| crystal | space group | theory | remark | result |
|---|---|---|---|---|
| UOs4B4 | I41/acd | DFT-r2SCAN | - | V$_{zz}$(B) 0.54 ×10²¹ V/m²; magnitude of C$_Q$(B) 0.534 MHz |
| Sn3SiO8 | R-3 | AM05 | - | electron effective mass m* 0.17 m_0 |
| orthorhombic WV | Cmmm | DFT-PBEsol | - | calculated energy band gap 0.0 eV |
| orthorhombic Al$_8$Ca$_3$ | Immm | DFT-r2SCAN | - | ħω_p (intraband, unscreened) 4.49 eV; minimum Drude plasma frequency over polarization directions 2.47 eV; lowest volume plasmon energy E$_p$ 13.15 eV; Q$_{LSP}$ (−ε′/ε″) at 633 nm 0.02; solar absorptivity of the opaque material 40 %; luminous transmittance of a 10 nm thick film 18 % |
| rhombohedral Tm$_3$CeK$_3$S$_8$ | R$\bar{3}$m | r²SCAN+rVV10 | 4f levels left out | E above hull 31 meV/atom; density 4.26 g/cm³ |
| cubic Cs$_3$SeO$_4$H | P$\bar{4}$3m | DFT (LDA) | - | min. optical phonon freq. at Γ (imag. as negative) 17.04 cm⁻¹; direction-averaged optical dielectric constant 2.987; static refractive index n(0) averaged over directions 1.728; birefringence (n$_e$ − n$_o$) 0.000 |
| tetragonal CrNb$_4$Si$_3$ | I4/mcm | DFT-r2SCAN | - | volume scaling exponent of the magnetic moment 1.91; inverse volume compressibility 187 GPa |
| trigonal Cu$_2$Co$_2$Ca$_3$P$_4$ | P$\bar{3}$m1 | DFT-r2SCAN | - | V$_{zz}$(Co) -2.07 ×10²¹ V/m²; EFG asymmetry parameter η at the Co site 0.01; magnitude of C$_Q$(Co) 21.0 MHz; highest ν$_{NQR}$(Co) 4.51 MHz; V$_{zz}$(Cu) 10.9 ×10²¹ V/m²; EFG asymmetry parameter η at the Cu site 0.01 |
| monoclinic RhNiLa$_3$ | C2/m | DFT-r2SCAN | - | real relative permittivity (n² − k²) at 633 nm -2.3; dielectric loss factor ε″ at 633 nm wavelength 20 |
| NaYbF3 | Pm-3m | DFT-r2SCAN | - | strong-absorption onset (α = 10 μm⁻¹) 7.198 eV; reflectivity at 589 nm 2.601 %; RI at 589 nm 1.385; optical constant k at λ = 589 nm 0.000; RI at 193 nm 1.519; optical constant k at λ = 193 nm 0.051 |
| rhombohedral BaLaB$_2$O$_6$ | R$\bar{3}$ | DFT-r2SCAN | - | imaginary part of the interband dielectric function at 3 eV 0.00; imaginary part of the interband dielectric function at 5 eV 0.04 |
| tetragonal La$_4$PSe$_3$ | I4/mmm | r²SCAN+rVV10 | - | ħω_p (intraband, unscreened) 4.66 eV; minimum Drude plasma frequency over polarization directions 4.10 eV; lowest volume plasmon energy E$_p$ 1.81 eV; spectral width of the transmission window above the plasmon 0.00 eV; solar absorptivity of the opaque material 51 %; luminous transmittance of a 10 nm thick film 74 % |